First-principles data

Compound	Method	Remark	Result
amorphous Al–La–O–N (26.9 at.% Al, 17.9 at.% La, 30.9 at.% O and 24.3 at.% N)	r2SCAN+rVV10	a learned potential made the glass	harmonic specific heat at 500 K 0.537 kJ/(kg K); harmonic specific heat at 600 K 0.558 kJ/(kg K)
amorphous AgGeSbTe (atomic ratio Ag:Ge:Sb:Te = 25:9:14:52)	r2SCAN+rVV10	a learned potential made the glass	harmonic specific heat at 100 K 0.179 kJ/(kg K); harmonic specific heat at 150 K 0.196 kJ/(kg K); harmonic specific heat at 200 K 0.203 kJ/(kg K); harmonic specific heat at 250 K 0.207 kJ/(kg K); harmonic specific heat at 300 K 0.209 kJ/(kg K); harmonic specific heat at 400 K 0.211 kJ/(kg K)
amorphous Zr–Ta–Ti–O (17.3 at.% Zr, 7.7 at.% Ta, 7.1 at.% Ti and 67.9 at.% O)	r2SCAN+rVV10	a learned potential made the glass	harmonic specific heat at 500 K 0.500 kJ/(kg K); harmonic specific heat at 600 K 0.518 kJ/(kg K)
amorphous NiSi (atomic ratio Ni:Si = 61:39)	r²SCAN	a learned potential made the glass	harmonic specific heat at 100 K 0.246 kJ/(kg K); harmonic specific heat at 150 K 0.350 kJ/(kg K); harmonic specific heat at 200 K 0.412 kJ/(kg K); harmonic specific heat at 250 K 0.449 kJ/(kg K); harmonic specific heat at 300 K 0.472 kJ/(kg K); harmonic specific heat at 400 K 0.497 kJ/(kg K)